First-principles data

Compound & Space group & Theory & Result \\
\hline
cubic SnPb & Pm-3m & GGA-PBEsol & unit cell volume (2 atoms) 56.45 Å³; volume per atom 28.23 Å³ \\
monoclinic Ge3Sn & P21/m & MACE-MPA-0 (machine-learned potential) & conventional cell volume (8 atoms) 211.1 Å³ \\
orthorhombic ZnCd3STeSe2 & Amm2 & Stillinger-Weber (force field) & cell volume V 431.5 Å³; number of atoms in the cell 16 \\
tetragonal Al4Y5Ca & P4/mmm & r²SCAN & conventional cell volume 262.7 Å³; number of formula units Z 1; volume per atom 26.27 Å³ \\
tetragonal V4WTa3Ge4 & I4mm & GGA-PBEsol & conventional cell volume (Z = 2) 353.7 Å³ \\
tetragonal Sn3In & I-42d & GAM & unit-cell volume (Z = 4) 478.6 Å³ \\
tetragonal KFr2AsH2F4 & I4/mmm & r²SCAN & volume of the conventional unit cell (Z = 2) 402.0 Å³ \\
cubic ScRbFr2Br6 & Fm-3m & r2SCAN+rVV10 & unit cell volume 1568 Å³; number of atoms in the cell 40; volume per atom 39.21 Å³ \\
monoclinic Bi2SSeCl2 & Cm & HSE06+D3 & conventional cell volume 355.4 Å³; number of formula units Z 2 \\
WCoIr2 & Amm2 & r²SCAN & cell volume V 219.5 Å³; number of atoms in the cell 16 \\
ThTc2 & P63/mmc & r²SCAN & volume of the unit cell (Z = 4) 231.7 Å³ \\
Na2WTcO6 & P21/c & r²SCAN & volume of the unit cell (Z = 2) 225.6 Å³; volume per atom 11.28 Å³ \\
Pt2BiSbAs2 & P21 & r²SCAN & unit cell volume (12 atoms) 253.2 Å³ \\
monoclinic Ni2Pd2PtFe2 & C2/m & GGA-PBEsol & cell volume (Z = 2) 178.2 Å³; volume per atom 12.73 Å³ \\
LiTaO2 & R3m & HSE & unit cell volume (hexagonal axes) 114.7 Å³; number of atoms in the cell 12 \\
triclinic Fe3Ag2Cl13 & P1 & r2SCAN+rVV10 & unit cell volume (18 atoms) 474.8 Å³; volume per atom 26.38 Å³ \\